{"formula": "FeCoAs", "sg": "P-62m", "xc": "rSCAN", "remark": "doubtful", "volume of the unit cell (9 atoms) [Å³]": 111.5, "volume per atom [Å³]": 12.39}
{"formula": "tungstic oxide", "sg": "P-421m", "xc": "PET-OMat-S (machine-learned potential)", "remark": "doubtful", "conventional cell volume [Å³]": 229.6, "number of atoms in the cell": 16, "volume per atom [Å³]": 14.35}
{"formula": "rutile-type iridium dioxide", "xc": "DFT (r2SCAN)", "volume of the unit cell (6 atoms) [Å³]": 63.66, "volume per atom [Å³]": 10.61}
{"formula": "CuSiAsTe", "sg": "R3m", "xc": "DFT (LDA)", "cell volume V (hexagonal axes, 12 atoms) [Å³]": 272.0}
{"formula": "Ni47PdCu16", "sg": "I4/mmm", "xc": "DFT (r2SCAN)", "volume of the conventional unit cell [Å³]": 1379, "number of formula units Z": 2}
{"formula": "AuGaZrO4", "sg": "P31m", "xc": "DFT (r2SCAN)", "conventional cell volume [Å³]": 791.3, "number of formula units Z": 9}
{"formula": "MgCd4O5", "sg": "Cm", "xc": "DFT (PBEsol)", "volume of the conventional unit cell [Å³]": 303.1, "number of formula units Z": 2}
{"formula": "BaYMn2O6", "sg": "P4/mmm", "xc": "DFT (PBEsol)", "conventional cell volume [Å³]": 112.1, "number of atoms in the cell": 10, "volume per atom [Å³]": 11.21}